Simulation summary

| Formula | Space group | Theory | Result |
|---|---|---|---|
| YNiRu2B | P4/mmm, No. 123 | r2SCAN meta-GGA | log-log slope of magnetic moment versus volume 5.36; bulk modulus −V(∂P/∂V) 189 GPa |
| Cd2BiI | I-42d, No. 122 | HSE06 hybrid DFT | calculated Eg^dir 0.57 eV; calculated band gap including spin-orbit coupling 0.13 eV; calculated spin-orbit-corrected direct band-gap energy 0.13 eV |
| rhombohedral double perovskite Ba2BiTaO6 | - | HSE06+BSE | n(589 nm) with excitonic effects 2.453 |
| K2NaI3 | Immm, No. 71 | DFT (PBEsol) | effective mass of electrons 0.30 m0 |